First-principles data

When tetragonal CuRu2NbTa2 (P4mm, tetragonal) is calculated with HSE06, the theoretical band-gap energy is 0.00 eV.
When hexagonal Ru3Ti3BP2 (P-62m, hexagonal) is calculated with r²SCAN, the atomic volume is 12.9 Å^3/atom.
We ran PET-MAD-S 1.6 (machine-learned potential) on trigonal Ru3W2Ta4 (P-3m1, trigonal) and found that its lowest zone-centre optic mode frequency (negative when imaginary) is 79.92 cm⁻¹.
We ran r2SCAN+rVV10 on the (10-1) surface of Tl2HfSe3 (P21/m) (ending in Tl over Se) and found that its half the trace of the surface stress tensor (tensile positive) is 0.2 N/m.
We ran r²SCAN on ScMg3Pd4 (P4/mmm) and found that its hyperbolic window width is 0.00 eV and its interband ε_2 averaged over 800–2500 nm is 40.
We ran HSE06 on LaV2O6(IO3) (Pbcm) and found that its theoretical lowest direct bandgap is 4.00 eV, its theoretical SOC-corrected band gap is 3.95 eV and its theoretical minimum direct band gap with spin-orbit coupling is 4.00 eV.
We ran r²SCAN on tetragonal AlPd14Hf (P4/mmm, tetragonal) and found that its real dielectric function ε_1(633 nm) is -7.5 and its imaginary permittivity ε″ at 633 nm is 21.
When the zinc 2p core state in cubic Zn3CdTe4 (P-43m, cubic) (reference: zinc, in space group 194) is calculated with r²SCAN, the binding energy below the valence band edge is 1021.59 eV, the core-level binding energy shift is -0.21 eV, the core-level binding energy shift due to initial-state effects is -1.12 eV and the core-level shift due to final-state effects is 0.90 eV.
We ran r²SCAN on the (011) orthorhombic SnIn5Mg6 surface (Immm, orthorhombic) (half a plane of Sn termination above Mg) and found that its γ_surf is 0.67 J/m^2.
We ran r²SCAN on orthorhombic LiSb3O4I2 (Amm2, orthorhombic) and found that its electron effective mass along the b axis is 0.44 m0, its m_e* along a is 0.50 m0 and its m_e* along c is 0.72 m0.
When InGa2AlSb4 (I-42m) is calculated with rVV10, the G_Hill is 23.93 GPa, the VRH Young's modulus is 60.48 GPa, the C11 is 64.67 GPa, the C12 is 31.35 GPa, the C13 is 31.67 GPa and the C33 is 65.26 GPa.
We ran PET-OMAD-S (machine-learned potential) on MgSnO3 (Cmcm) and found that its atomic volume is 10.9 Å^3/atom.
When 2H-MoSe2 is calculated with r2SCAN+rVV10, the theoretical density is 6.81 g/cc, the formation energy with respect to competing phases is -236 meV per atom and the cohesive energy (E_coh) is 4.56 eV atom⁻¹. When it is measured, the density is 6.9 g/cm³ (2H) and the cohesive energy is 4.55 eV per atom (heats of formation).
We ran r²SCAN on tetragonal Au9AgPd2 (P4/mmm, tetragonal) and found that its Drude plasma energy ħΩ_p is 7.03 eV, its Fermi velocity v_F (rms) is 9.90 ×10⁵ m/s, its ρλ is 10.5 ×10⁻¹⁶ Ω m², its lowest free-carrier plasma energy is 6.92 eV, its largest principal value of ω_p is 7.26 eV and its resistivity scaling figure of merit ρλ for the best axis is 9.86 ×10⁻¹⁶ Ω m².
When substitutional Cl on the S site in tetragonal YPS4 (I4_1/acd, tetragonal) (32g (0.09, 0.11, 0.0), in the defect's most favourable growth limit) is calculated with r2SCAN with HSE06 band edges (remark: further charges may be stable), the defect formation energy with E_F halfway between the VBM and CBM is 1.13 eV.
When half-Heusler SnCoTa is calculated with TASK, the theoretical band-gap energy is 1.32 eV.
When GaSn7Si6Ge10 (P1) (far pair) is calculated with r²SCAN, the lattice constant a is 10.70 Å, the cell length b is 10.70 Å, the c-axis lattice parameter is 10.98 Å and the minimum distance between the two gallium atoms is 4.644 Å.
We ran r2SCAN+rVV10 on a monoclinic Al2O3 (100)/fcc Rh (110) junction (remark: this method missed its lab check) and found that its bulk-crystal DC dielectric constant of the film material in the thickness direction is 8.03 and its high-frequency relative permittivity ε_∞ of the film's bulk crystal along the interface normal is 3.01.
We ran PBEsol on Ga2PAs (Cm) and found that its conduction-band effective mass is 0.16 m0.
We ran r2SCAN+rVV10 on PmPuBr5 (P21/m) and found that its DOS effective mass m_d* of the conduction band is 2.9 m0, its effective density of states for electrons at room temperature is 1.3e+20 cm⁻³, its spacing of the two lowest conduction bands in the spin channel of the CBM is 0.00 eV, its energy separation to the opposite-spin conduction band minimum is 0.38 eV, its valence-band hole effective mass is 8.7 m0 and its hole density-of-states effective mass is 5.2 m0.
When tetragonal BiNa2H (I4mm, tetragonal) is calculated with MS2, the harmonic mean of the directional hole effective masses is 0.224 m0.
When tetragonal InIrMg2Ba (P4/mmm, tetragonal) is calculated with r²SCAN, the total m_s (with SOC) is 0.27 μB per formula unit.
When D019 AlLa3 is calculated with r²SCAN, the real dielectric function ε_1(633 nm) is -10 and the imaginary permittivity ε″ at 633 nm is 28.
We ran r²SCAN on ruthenium-99 Mössbauer spectra of orthorhombic RuCrV (Amm2, orthorhombic) and found that its average Mössbauer isomer shift (IS) referenced to ruthenium metal is 0.09 mm/s.
We ran r²SCAN on cubic InNi4Y (F-43m, cubic) and found that its lattice constant a is 6.988 Å. As measured, it has a = 7.034 Å (MgCu4Sn type).
We ran r²SCAN on hexagonal Ir3ErB2 (P6/mmm, hexagonal) and found that its E_f is -0.77 eV atom⁻¹.
We ran r²SCAN on orthorhombic Au2Nb5Ta3 (Amm2, orthorhombic) (at 4 gigapascals) and found that its longest center-to-vertex distance in the Nb coordination polyhedron is 3.443 Å and its volumetric change is -2.064 %.
We ran r²SCAN on B substituting for Ge at the Y3Ge5(0001)/Ge(111) interface (1.2·10¹⁴ at./cm²) (remark: the reference site may not be converged; an idealized interface; this method failed its lab check) and found that its ΔE_seg (bulk Ge → interface) is -0.37 eV.
When the (011) KHg2-type Al2Sr surface is calculated with r²SCAN (remark: on (011), next to Al and Sr, at a higher saddle than the lowest, with the bond at 1.21 Å), the r2SCAN transition-state energy for N2 dissociation is 0.347 eV.
When Ca3MgPt3 (Cmcm) is calculated with r²SCAN, the optical absorption per unit volume of a small spherical particle in water between 400 and 700 nm is 25 μm²/μm³ and the optical absorption per unit volume of a small spherical particle in water between 700 and 1350 nm is 7.2 μm²/μm³.
We ran r²SCAN on Li2SnGeS4 (Cm) and found that its theoretical density is 3.19 g/cc, its formation energy with respect to competing phases is 15 meV per atom and its cohesive energy (E_coh) is 3.63 eV atom⁻¹.
When monoclinic Pt2Ca2Sr3 (C2/c, monoclinic) is calculated with r²SCAN, the Drude plasma energy ħΩ_p is 2.23 eV, the Fermi velocity v_F (rms) is 3.49 ×10⁵ m/s, the ρλ is 36.5 ×10⁻¹⁶ Ω m², the lowest free-carrier plasma energy is 1.90 eV, the largest principal value of ω_p is 2.48 eV and the resistivity scaling figure of merit ρλ for the best axis is 29.7 ×10⁻¹⁶ Ω m².